Computed values

compound; symmetry; method; result
tetragonal Mg4CdO5; I4/mmm; r²SCAN; "cell volume V 205.7 Å³; number of formula units Z 2; volume per atom 10.28 Å³"
BeMg4S3Te2; R3m; r²SCAN; "unit cell volume (hexagonal axes) 748.7 Å³; number of formula units Z 3"
orthorhombic ordered Ga0.75Al0.25P0.75As0.25; Amm2; GFN1-xTB (tight binding); "volume of the conventional unit cell 358.7 Å³; number of atoms in the cell 16"
orthorhombic Li3PtOHS2; Immm; r²SCAN; "cell volume V 534.4 Å³; number of formula units Z 4"
tetragonal Co2PtSi3; P4/mmm; GGA-PBEsol; cell volume (Z = 1) 69.88 Å³
orthorhombic NbZr2HfS8; C222; GGA-PBEsol; "cell volume 512.2 Å³; number of formula units Z 2"
W2S3Te; P2/m; rev-vdW-DF2; "volume of the unit cell 239.7 Å³; number of formula units Z 2; volume per atom 19.97 Å³"
MgBePH; P3m1; r²SCAN; "conventional cell volume 48.41 Å³; number of atoms in the cell 4"
monoclinic CuAuCs4As2; C2/m; PBEsol+D3; "volume of the unit cell 519.4 Å³; number of formula units Z 2; volume per atom 32.46 Å³"
orthorhombic Pd6Sc2ZrMg3; Immm; r²SCAN; unit-cell volume (24 atoms) 408.6 Å³
tetragonal ZnNa2SiTe4; I-4; HSE06; unit-cell volume (16 atoms) 532.0 Å³
monoclinic Mo2CaO5; P21/m; r²SCAN; "cell volume 207.1 Å³; number of formula units Z 2; volume per atom 12.94 Å³"
titanium(IV) oxide-II; Pbcn; LDA; "unit cell volume 119.1 Å³; number of formula units Z 4"
orthorhombic InAgSr; Imm2; r²SCAN; "unit cell volume 330.7 Å³; number of atoms in the cell 12; volume per atom 27.56 Å³"
tetragonal FeMnO3; I4/m; r²SCAN; unit cell volume (40 atoms) 490.0 Å³
MnNi2; Immm; r²SCAN; "volume of the conventional unit cell 68.28 Å³; number of formula units Z 2"
triclinic rubidium bichromate; P-1; r²SCAN; unit-cell volume (22 atoms) 391.6 Å³
cubic sodium monoxide; Fm-3m; r²SCAN0; "cell volume 162.4 Å³; number of formula units Z 4; volume per atom 13.53 Å³"
rhombohedral CrRbF6; R-3; GGA-PBEsol; unit cell volume (hexagonal axes, Z = 3) 369.8 Å³
orthorhombic Si3O4; Pbam; r²SCAN; "unit cell volume 139.6 Å³; number of formula units Z 2; volume per atom 9.974 Å³"
tetragonal AlW4Ge; I422; GGA-PBEsol; "volume of the unit cell 180.8 Å³; number of formula units Z 2"
filled skutterudite Ru4LaAs12; Im-3; r²SCAN; "unit-cell volume 624.2 Å³; number of atoms in the cell 34; volume per atom 18.36 Å³"
rhombohedral ScNaS2; R-3m; PET-OMAD-S (machine-learned potential); "cell volume V (hexagonal axes, 12 atoms) 235.9 Å³; volume per atom 19.66 Å³"
orthorhombic PdNi2Sc6; Immm; r²SCAN; "unit cell volume 692.3 Å³; number of formula units Z 4; volume per atom 19.23 Å³"
tetragonal ordered TaW0.5Mo1.5; P4/mmm; LAK; volume of the conventional unit cell (6 atoms) 102.0 Å³
rhombohedral GaAg2Ca; R-3m; PET-OMat-S (machine-learned potential); unit cell volume (hexagonal axes, 12 atoms) 271.7 Å³
orthorhombic AgLiO2; Pnma; r²SCAN+rVV10; "unit cell volume 187.5 Å³; number of formula units Z 4"
ZrSc2Pt3Pd3In3; Imm2; MS0; "unit cell volume 417.6 Å³; number of atoms in the cell 24"
orthorhombic Mo3Ta; Imma; r²SCAN; "unit cell volume 258.4 Å³; number of atoms in the cell 16"
monoclinic ordered HgAl2.5In1.5Sb4Te; Pm; r²SCAN; "cell volume V 644.5 Å³; number of atoms in the cell 20"
La2NiGa3; Pmm2; HSE06; unit cell volume (6 atoms) 135.1 Å³
hexagonal Ni12Lu2P7; P-6; r²SCAN; unit-cell volume (Z = 1) 251.6 Å³